formula & space group & method & result \\
\hline
PdPt$_3$Sb$_8$ & R-3, no. 148 & DFT (r2SCAN) & unit cell volume (hexagonal axes) 827.6 Å³; number of atoms in the cell 36 \\
Mg$_4$STe$_2$Se & Pm, no. 6 & SevenNet-l3i5 (machine-learned potential) & unit cell volume 235.8 Å³; number of formula units Z 1; volume per atom 29.47 Å³ \\
NaTlGa2Te4 & I422 & vdW-DF-cx & unit cell volume 466.5 Å³; number of formula units Z 2 \\
ZrTiS4 & Imma & DFT (LDA) & unit cell volume 479.4 Å³; number of formula units Z 4; volume per atom 19.97 Å³ \\
VPdNi$_2$Ge$_2$ & P4mm, no. 99 & DFT-PBEsol & unit cell volume (6 atoms) 78.73 Å³ \\
La3Fe2Ge4 & C2/m & MACE-MPA-0 (machine-learned potential) & unit cell volume (Z = 2) 391.3 Å³; volume per atom 21.74 Å³ \\
Au$_2$S & P4/nmm, no. 129 & r2SCAN+rVV10 & unit cell volume (Z = 2) 134.9 Å³ \\
ReSbO$_6$ & P2$_1$/m, no. 11 & r2SCAN+rVV10 & unit cell volume 192.5 Å³; number of formula units Z 2 \\
Co$_4$Rh & I4/m, no. 87 & DFT-PBEsol & unit cell volume 112.6 Å³; number of formula units Z 2 \\
Sc$_2$FeAl$_8$ & P4/mmm, no. 123 & DFT (r2SCAN) & unit cell volume (11 atoms) 182.2 Å³; volume per atom 16.56 Å³ \\
Ca$_2$MgF$_6$ & I4/mmm, no. 139 & OFR2 & unit cell volume 216.4 Å³; number of formula units Z 2; volume per atom 12.02 Å³ \\
CsK2TcBr8 & P2/m & r2SCAN+rVV10 & unit cell volume 381.4 Å³; number of atoms in the cell 12; volume per atom 31.78 Å³ \\
RuCoPbO$_6$ & P312, no. 149 & PET-OMat-S (machine-learned potential) & unit cell volume 112.7 Å³; number of atoms in the cell 9 \\
InGaO$_2$ & R-3m, no. 166 & DFT (r2SCAN) & unit cell volume (hexagonal axes) 151.9 Å³; number of formula units Z 3 \\
Cu2TiO4 & C2/c & r2SCAN+U+rVV10 & unit cell volume (112 atoms) 1233 Å³ \\
T2-V$_5$SiB$_2$ & - & DFT (r2SCAN) & unit cell volume 354.2 Å³; number of atoms in the cell 32; volume per atom 11.07 Å³ \\
MoIrP & Pnma & DFT (r2SCAN) & unit cell volume (12 atoms) 166.2 Å³ \\
CoPSe & Pbca, no. 61 & SevenNet-0 (machine-learned potential) & unit cell volume 357.2 Å³; number of atoms in the cell 24 \\
Ga$_3$BP$_4$ & P-4m2, no. 115 & DFT-PBEsol & unit cell volume 141.9 Å³; number of formula units Z 1 \\
hcp Cd & - & DFT (r2SCAN) & unit cell volume (2 atoms) 44.04 Å³ \\
CdZn4SeTe4 & Imm2 & r2SCAN+D3(BJ) & unit cell volume 561.0 Å³; number of atoms in the cell 20 \\
BaLu$_2$O$_4$ & Cmcm, no. 63 & hybrid DFT (HSE06) & unit cell volume (Z = 4) 422.2 Å³ \\
La$_3$Rh$_3$Te$_4$ & I-43d, no. 220 & DFT (r2SCAN) & unit cell volume (Z = 4) 990.4 Å³; volume per atom 24.76 Å³ \\
K$_3$CoO$_3$Br & P6$_3$/m, no. 176 & r2SCAN+U & unit cell volume 341.0 Å³; number of formula units Z 2 \\
CsAgVBr$_6$ & C2, no. 5 & r2SCAN+U+rVV10 & unit cell volume (18 atoms) 648.2 Å³ \\
RhPt & P4/mmm, no. 123 & MACE-MPA-0 (machine-learned potential) & unit cell volume 29.70 Å³; number of atoms in the cell 2 \\
Ni$_4$Cu$_2$Be$_3$Si$_3$ & I4/mmm, no. 139 & DFT (r2SCAN) & unit cell volume (24 atoms) 242.9 Å³; volume per atom 10.12 Å³ \\
SrTl & Pm-3m & WC & unit cell volume (Z = 1) 66.16 Å³ \\
HfZrW2C4 & P2/m & DFT-PBEsol & unit cell volume 89.34 Å³; number of formula units Z 1 \\
SrHCl & P4/nmm, no. 129 & DFT-PBE & unit cell volume 119.5 Å³; number of formula units Z 2 \\
V$_2$FeS$_4$ & C2/m, no. 12 & DFT (r2SCAN) & unit cell volume 217.9 Å³; number of formula units Z 2 \\
TmTbNi8Cd2 & R3m & DFT-PBE & unit cell volume (hexagonal axes) 515.5 Å³; number of formula units Z 3 \\